Formula	Space group	Case	Theory	Remark	Result
AgMgGaTe3	Cm	free holes	r²SCAN + SOC	The undoped crystal's own electrons and holes change the coefficient by 10 μV/K or more up to 10¹⁸ per cm³ at 600 K and up to 10¹⁹ at 900 K, and the second set's often at heavier doping and lower temperature too. Those values, of which some even have their sign reversed, hang on the gap, and on giving electrons and holes the same relaxation time. r2SCAN usually makes a gap too narrow. HSE06 gives these bands a gap of 0.97 eV	S at carrier concentration 1e+18 cm⁻³ and T = 600 K 525 uV/K; S at carrier concentration 1e+19 cm⁻³ and T = 600 K 400 uV/K; S at carrier concentration 1e+20 cm⁻³ and T = 600 K 208 uV/K; S at carrier concentration 1e+21 cm⁻³ and T = 600 K 50 uV/K
LaBiO3	R-3	conduction electrons	r²SCAN + SOC	-	S at carrier concentration 1e+18 cm⁻³ and T = 600 K -623 uV/K; S at carrier concentration 1e+19 cm⁻³ and T = 600 K -426 uV/K; S at carrier concentration 1e+20 cm⁻³ and T = 600 K -242 uV/K; S at carrier concentration 1e+21 cm⁻³ and T = 600 K -116 uV/K
Bi6HfO8(PO4)2	C2	conduction electrons	HSE06 + SOC	-	S at carrier concentration 1e+18 cm⁻³ and T = 600 K -595 uV/K; S at carrier concentration 1e+19 cm⁻³ and T = 600 K -397 uV/K; S at carrier concentration 1e+20 cm⁻³ and T = 600 K -201 uV/K; S at carrier concentration 1e+21 cm⁻³ and T = 600 K -37 uV/K
Ga4AlSb5	R3m	electrons	r²SCAN + SOC	The undoped crystal's own electrons and holes change the coefficient by 10 μV/K or more up to 10¹⁸ per cm³ at 900 K, and the second set's often at heavier doping and lower temperature too. Those values hang on the gap, and on giving electrons and holes the same relaxation time. r2SCAN usually makes a gap too narrow. HSE06 gives these bands a gap of 0.76 eV	S at carrier concentration 1e+18 cm⁻³ and T = 600 K -354 uV/K; S at carrier concentration 1e+19 cm⁻³ and T = 600 K -244 uV/K; S at carrier concentration 1e+20 cm⁻³ and T = 600 K -139 uV/K
paradamite (Zn2(AsO4)(OH))	-	free holes	HSE06 + SOC	-	S at carrier concentration 1e+18 cm⁻³ and T = 600 K 786 uV/K; S at carrier concentration 1e+19 cm⁻³ and T = 600 K 587 uV/K; S at carrier concentration 1e+20 cm⁻³ and T = 600 K 389 uV/K; S at carrier concentration 1e+21 cm⁻³ and T = 600 K 191 uV/K
Sn3GeO8	Immm	conduction electrons	HSE06 + SOC	-	S at carrier concentration 1e+18 cm⁻³ and T = 600 K -398 uV/K; S at carrier concentration 1e+19 cm⁻³ and T = 600 K -208 uV/K; S at carrier concentration 1e+20 cm⁻³ and T = 600 K -67 uV/K
Sr2AgO2F	R-3m	conduction electrons	HSE06 + SOC	-	S at carrier concentration 1e+18 cm⁻³ and T = 600 K -556 uV/K; S at carrier concentration 1e+19 cm⁻³ and T = 600 K -359 uV/K; S at carrier concentration 1e+20 cm⁻³ and T = 600 K -175 uV/K; S at carrier concentration 1e+21 cm⁻³ and T = 600 K -66 uV/K
Tm2Si2O7	C2/m	conduction electrons	r²SCAN + SOC	-	S at carrier concentration 1e+18 cm⁻³ and T = 600 K -494 uV/K; S at carrier concentration 1e+19 cm⁻³ and T = 600 K -299 uV/K; S at carrier concentration 1e+20 cm⁻³ and T = 600 K -125 uV/K
CaAgGaF6	P-31c	free holes	HSE06 + SOC	The holes are so heavy that they may hop rather than move in bands, which the calculation assumes	S at carrier concentration 1e+18 cm⁻³ and T = 600 K 842 uV/K; S at carrier concentration 1e+19 cm⁻³ and T = 600 K 644 uV/K; S at carrier concentration 1e+20 cm⁻³ and T = 600 K 445 uV/K; S at carrier concentration 1e+21 cm⁻³ and T = 600 K 246 uV/K
TbPdAs	Pnma	conduction electrons	r²SCAN + SOC	The undoped crystal's own electrons and holes change the coefficient by 10 μV/K or more up to 10¹⁹ per cm³ at 300 K, up to 10²⁰ at 600 K and up to 10²⁰ at 900 K, and the second set's often at heavier doping and lower temperature too. Those values hang on the overlap, and on giving electrons and holes the same relaxation time. r2SCAN can close a real gap. In the DFT code and without spin-orbit coupling, HSE06 gives these bands no gap	S at carrier concentration 1e+18 cm⁻³ and T = 600 K -10 uV/K; S at carrier concentration 1e+19 cm⁻³ and T = 600 K -26 uV/K; S at carrier concentration 1e+20 cm⁻³ and T = 600 K -129 uV/K; S at carrier concentration 1e+21 cm⁻³ and T = 600 K -87 uV/K
Mg6Bi2AsN	Fm-3m	free holes	r²SCAN + SOC	The undoped crystal's own electrons and holes change the coefficient by 10 μV/K or more up to 10¹⁸ per cm³ at 600 K and up to 10¹⁹ at 900 K, and the second set's often at heavier doping and lower temperature too. Those values, of which some even have their sign reversed, hang on the gap, and on giving electrons and holes the same relaxation time. r2SCAN usually makes a gap too narrow. HSE06 gives these bands a gap of 0.39 eV	S at carrier concentration 1e+18 cm⁻³ and T = 600 K 359 uV/K; S at carrier concentration 1e+19 cm⁻³ and T = 600 K 304 uV/K; S at carrier concentration 1e+20 cm⁻³ and T = 600 K 145 uV/K; S at carrier concentration 1e+21 cm⁻³ and T = 600 K 92 uV/K
InSnSbSe	R3m	electrons	r²SCAN + SOC	The undoped crystal's own electrons and holes change the coefficient by 10 μV/K or more up to 10²⁰ per cm³ at 300 K, up to 10²⁰ at 600 K and up to 10²⁰ at 900 K, and the second set's often at heavier doping and lower temperature too. Those values, of which some even have their sign reversed, hang on the overlap, and on giving electrons and holes the same relaxation time. r2SCAN can close a real gap. HSE06 gives these bands no gap	S at carrier concentration 1e+18 cm⁻³ and T = 600 K 26 uV/K; S at carrier concentration 1e+19 cm⁻³ and T = 600 K 23 uV/K; S at carrier concentration 1e+20 cm⁻³ and T = 600 K -13 uV/K
MgGeF6	R-3	electrons	r²SCAN + SOC	-	S at carrier concentration 1e+18 cm⁻³ and T = 600 K -529 uV/K; S at carrier concentration 1e+19 cm⁻³ and T = 600 K -332 uV/K; S at carrier concentration 1e+20 cm⁻³ and T = 600 K -151 uV/K; S at carrier concentration 1e+21 cm⁻³ and T = 600 K -41 uV/K
Ag2ZnO4	I4_1/a	free holes	r²SCAN + SOC	The undoped crystal's own electrons and holes change the coefficient by 10 μV/K or more up to 10¹⁹ per cm³ at 900 K, and the second set's often at heavier doping and lower temperature too. Those values, of which some even have their sign reversed, hang on the gap, and on giving electrons and holes the same relaxation time. r2SCAN usually makes a gap too narrow. HSE06 gives these bands a gap of 2.18 eV	S at carrier concentration 1e+18 cm⁻³ and T = 600 K 787 uV/K; S at carrier concentration 1e+19 cm⁻³ and T = 600 K 598 uV/K; S at carrier concentration 1e+20 cm⁻³ and T = 600 K 399 uV/K; S at carrier concentration 1e+21 cm⁻³ and T = 600 K 201 uV/K
Li4MoO5	P-1	conduction electrons	r²SCAN + SOC	-	S at carrier concentration 1e+18 cm⁻³ and T = 600 K -790 uV/K; S at carrier concentration 1e+19 cm⁻³ and T = 600 K -591 uV/K; S at carrier concentration 1e+20 cm⁻³ and T = 600 K -393 uV/K; S at carrier concentration 1e+21 cm⁻³ and T = 600 K -194 uV/K
Ni2In-type SrF2	-	conduction electrons	r²SCAN + SOC	-	S at carrier concentration 1e+18 cm⁻³ and T = 600 K -503 uV/K; S at carrier concentration 1e+19 cm⁻³ and T = 600 K -308 uV/K; S at carrier concentration 1e+20 cm⁻³ and T = 600 K -131 uV/K
Ca4Sb2Te	I-42d	conduction electrons	r²SCAN + SOC	The undoped crystal's own electrons and holes change the coefficient by 10 μV/K or more up to 10¹⁸ per cm³ at 900 K, and the second set's often at heavier doping and lower temperature too. Those values hang on the gap, and on giving electrons and holes the same relaxation time. r2SCAN usually makes a gap too narrow. HSE06 gives these bands a gap of 1.66 eV	S at carrier concentration 1e+18 cm⁻³ and T = 600 K -771 uV/K; S at carrier concentration 1e+19 cm⁻³ and T = 600 K -573 uV/K; S at carrier concentration 1e+20 cm⁻³ and T = 600 K -376 uV/K; S at carrier concentration 1e+21 cm⁻³ and T = 600 K -187 uV/K
Mg3NF3	Pm-3m	conduction electrons	r²SCAN + SOC	-	S at carrier concentration 1e+18 cm⁻³ and T = 600 K -469 uV/K; S at carrier concentration 1e+19 cm⁻³ and T = 600 K -274 uV/K; S at carrier concentration 1e+20 cm⁻³ and T = 600 K -107 uV/K
In2GaAlTe4	C2	conduction electrons	HSE06 + SOC	-	S at carrier concentration 1e+18 cm⁻³ and T = 600 K -648 uV/K; S at carrier concentration 1e+19 cm⁻³ and T = 600 K -467 uV/K; S at carrier concentration 1e+20 cm⁻³ and T = 600 K -274 uV/K; S at carrier concentration 1e+21 cm⁻³ and T = 600 K -90 uV/K
BaLaGaS4	P2_1/m	free holes	r²SCAN + SOC	-	S at carrier concentration 1e+18 cm⁻³ and T = 600 K 622 uV/K; S at carrier concentration 1e+19 cm⁻³ and T = 600 K 424 uV/K; S at carrier concentration 1e+20 cm⁻³ and T = 600 K 230 uV/K; S at carrier concentration 1e+21 cm⁻³ and T = 600 K 62 uV/K
SiO2	P6_322	free holes	r²SCAN + SOC	-	S at carrier concentration 1e+18 cm⁻³ and T = 600 K 798 uV/K; S at carrier concentration 1e+19 cm⁻³ and T = 600 K 599 uV/K; S at carrier concentration 1e+20 cm⁻³ and T = 600 K 402 uV/K; S at carrier concentration 1e+21 cm⁻³ and T = 600 K 209 uV/K
Sr2ZnZrS5	Cmc2_1	free holes	r²SCAN + SOC	The undoped crystal's own electrons and holes change the coefficient by 10 μV/K or more up to 10¹⁸ per cm³ at 900 K, and the second set's often at heavier doping and lower temperature too. Those values hang on the gap, and on giving electrons and holes the same relaxation time. r2SCAN usually makes a gap too narrow. HSE06 gives these bands a gap of 1.73 eV	S at carrier concentration 1e+18 cm⁻³ and T = 600 K 640 uV/K; S at carrier concentration 1e+19 cm⁻³ and T = 600 K 442 uV/K; S at carrier concentration 1e+20 cm⁻³ and T = 600 K 254 uV/K; S at carrier concentration 1e+21 cm⁻³ and T = 600 K 97 uV/K
Mg4ZnO5	C2/m	electrons	r²SCAN + SOC	-	S at carrier concentration 1e+18 cm⁻³ and T = 600 K -450 uV/K; S at carrier concentration 1e+19 cm⁻³ and T = 600 K -256 uV/K; S at carrier concentration 1e+20 cm⁻³ and T = 600 K -95 uV/K
BaGe2P2	P4_2mc	conduction electrons	HSE06 + SOC	-	S at carrier concentration 1e+18 cm⁻³ and T = 600 K -590 uV/K; S at carrier concentration 1e+19 cm⁻³ and T = 600 K -393 uV/K; S at carrier concentration 1e+20 cm⁻³ and T = 600 K -207 uV/K; S at carrier concentration 1e+21 cm⁻³ and T = 600 K -59 uV/K
Zr2TeS3	C2/m	electrons	r²SCAN + SOC	The undoped crystal's own electrons and holes change the coefficient by 10 μV/K or more up to 10¹⁹ per cm³ at 300 K, up to 10²⁰ at 600 K and up to 10²¹ at 900 K, and the second set's often at heavier doping and lower temperature too. Those values, of which some even have their sign reversed, hang on the gap, and on giving electrons and holes the same relaxation time. r2SCAN usually makes a gap too narrow. HSE06 gives these bands a gap of 0.39 eV	S at carrier concentration 1e+18 cm⁻³ and T = 600 K 82 uV/K; S at carrier concentration 1e+19 cm⁻³ and T = 600 K 61 uV/K; S at carrier concentration 1e+20 cm⁻³ and T = 600 K -138 uV/K; S at carrier concentration 1e+21 cm⁻³ and T = 600 K -127 uV/K
LiMg2Tl	Fm-3m	conduction electrons	HSE06 + SOC	-	S at carrier concentration 1e+18 cm⁻³ and T = 600 K -12 uV/K; S at carrier concentration 1e+19 cm⁻³ and T = 600 K -12 uV/K; S at carrier concentration 1e+20 cm⁻³ and T = 600 K -13 uV/K; S at carrier concentration 1e+21 cm⁻³ and T = 600 K -17 uV/K
Ba3GeO4	Pmn21	electrons	r²SCAN + SOC	-	S at carrier concentration 1e+18 cm⁻³ and T = 600 K -701 uV/K; S at carrier concentration 1e+19 cm⁻³ and T = 600 K -503 uV/K; S at carrier concentration 1e+20 cm⁻³ and T = 600 K -309 uV/K; S at carrier concentration 1e+21 cm⁻³ and T = 600 K -141 uV/K
Ag2S	P212121	holes	r²SCAN + SOC	The undoped crystal's own electrons and holes change the coefficient by 10 μV/K or more up to 10²⁰ per cm³ at 300 K, up to 10²⁰ at 600 K and up to 10²⁰ at 900 K, and the second set's often at heavier doping and lower temperature too. Those values, of which some even have their sign reversed, hang on the overlap, and on giving electrons and holes the same relaxation time. r2SCAN can close a real gap. HSE06 gives these bands a gap of 0.11 eV	S at carrier concentration 1e+18 cm⁻³ and T = 600 K -52 uV/K; S at carrier concentration 1e+19 cm⁻³ and T = 600 K -40 uV/K; S at carrier concentration 1e+20 cm⁻³ and T = 600 K 80 uV/K; S at carrier concentration 1e+21 cm⁻³ and T = 600 K 95 uV/K
CaHf(BO3)2	R-3	conduction electrons	HSE06 + SOC	-	S at carrier concentration 1e+18 cm⁻³ and T = 600 K -736 uV/K; S at carrier concentration 1e+19 cm⁻³ and T = 600 K -538 uV/K; S at carrier concentration 1e+20 cm⁻³ and T = 600 K -341 uV/K; S at carrier concentration 1e+21 cm⁻³ and T = 600 K -154 uV/K
Ba2Ca2P2O	I4/mmm	free holes	r²SCAN + SOC	The undoped crystal's own electrons and holes change the coefficient by 10 μV/K or more up to 10¹⁸ per cm³ at 900 K, and the second set's often at heavier doping and lower temperature too. Those values hang on the gap, and on giving electrons and holes the same relaxation time. r2SCAN usually makes a gap too narrow. HSE06 gives these bands a gap of 1.09 eV	S at carrier concentration 1e+18 cm⁻³ and T = 600 K 543 uV/K; S at carrier concentration 1e+19 cm⁻³ and T = 600 K 349 uV/K; S at carrier concentration 1e+20 cm⁻³ and T = 600 K 178 uV/K; S at carrier concentration 1e+21 cm⁻³ and T = 600 K 78 uV/K
Pd3P2S8	P-3m1	free holes	r²SCAN + SOC	-	S at carrier concentration 1e+18 cm⁻³ and T = 600 K 688 uV/K; S at carrier concentration 1e+19 cm⁻³ and T = 600 K 491 uV/K; S at carrier concentration 1e+20 cm⁻³ and T = 600 K 298 uV/K; S at carrier concentration 1e+21 cm⁻³ and T = 600 K 135 uV/K
Cd2TeS	I-42d	holes	HSE06 + SOC	-	S at carrier concentration 1e+18 cm⁻³ and T = 600 K 584 uV/K; S at carrier concentration 1e+19 cm⁻³ and T = 600 K 390 uV/K; S at carrier concentration 1e+20 cm⁻³ and T = 600 K 216 uV/K; S at carrier concentration 1e+21 cm⁻³ and T = 600 K 88 uV/K